Calculated properties

| Crystal | Space group | System | Method | Remark | Result |
|---|---|---|---|---|---|
| monoclinic Y₆BiAs₂P₃ | C2/m | - | r²SCAN | - | shear modulus G 54.2 GPa; tensile modulus 133 GPa; Poisson ratio 0.22; volumetric mass density 5.49 g/cm3; incompressibility K 80.4 GPa; universal elastic anisotropy index 0.50 |
| NiCo3Al2 | P4/mmm | - | r²SCAN | - | net spin moment 0.46 μ_B/atom |
| Ti2NbS6 | C2/m | - | r²SCAN+rVV10 | - | unsigned quadrupole coupling constant (QCC) of Nb 43.9 MHz; frequency of the uppermost Nb NQR line 7.27 MHz |
| trigonal SrGeSeO₆ | P312 | at T = 600 K | r²SCAN | - | phononic part of the thermal conductivity for heat flow along the crystallographic a axis 6.4 W/m·K; κ_L along b 6.4 W/m·K; lattice thermal conductivity along the c axis 3.2 W/m·K |
| orthorhombic SrAu₂Si | Cmcm | - | r²SCAN | - | Au 5d orbital occupancy per atom 9.7; centre of gravity of the occupied Au 5d states with respect to the Fermi energy -4.94 eV; Si 3p orbital occupancy per atom 3.3; centre of gravity of the occupied Si 3p states with respect to the Fermi energy -3.57 eV |
| monoclinic La₂Ti₂O₅Se₂ | C2/m | free carriers (electrons) | r²SCAN+SOC | The undoped crystal's own electrons and holes change the coefficient by 10 μV/K or more up to 10¹⁹ per cm³ at 900 K, and the second set's often at heavier doping and lower temperature too. Those values hang on the gap, and on giving electrons and holes the same relaxation time. r2SCAN usually makes a gap too narrow. HSE06 gives these bands a gap of 1.50 eV | S (600 K, doping 1e+18 cm⁻³) -628 μV K⁻¹; S (600 K, doping 1e+19 cm⁻³) -436 μV K⁻¹; S (600 K, doping 1e+20 cm⁻³) -244 μV K⁻¹; S (600 K, doping 1e+21 cm⁻³) -92 μV K⁻¹ |
| GeO2 | - | N migration by the interstitial mechanism, α-quartz, charge -1 | RPA+ on HSE06's orbitals | this method missed its lab check | energy barrier for migration in three dimensions 1.77 eV |
| trigonal CaHfBr₆ | P3̄1m | - | r²SCAN+rVV10 | - | Hf 5d orbital occupancy per atom 2.5; Br 4p orbital occupancy per atom 5.4; occupied Br 4p band center relative to the valence band maximum -1.58 eV |
| monoclinic BiAu₃O₆ | C2/m | at T = 600 K | r²SCAN | - | lattice thermal conductivity (k_L) 1.9 W/m·K; lattice thermal conductivity κ_pure of isotopically pure material 1.9 W/m·K; lattice thermal conductivity of a polycrystal with 100 nm grains 1.7 W/m·K; lattice thermal diffusivity 0.72 mm²/s; isochoric heat capacity Cv 2.66 MJ/(m³ K); specific-heat-weighted anharmonic phonon linewidth in percent of frequency 7.7 |
| rhombohedral RbLuSe₂(0001) deposited on rhombohedral RbHoSe₂(0001), coincidence cell 2 | - | - | r²SCAN+rVV10 | - | work per unit area to separate the interface into two free surfaces 1.19 J/m2; minimum atom–atom distance between film and substrate 3.40 Å; dipole potential step across the interface 0.0175 eV |
| V2PtN | R-3m | - | r²SCAN | - | net spin moment 0.00 μ_B/atom |
| beta-Ga2O3 | C2/m | Ti on Ga's site next to interstitial O | r²SCAN | - | metastable (0/+) defect level above the top of the valence band 1.65 eV; metastable (-/0) defect level above the top of the valence band 1.44 eV |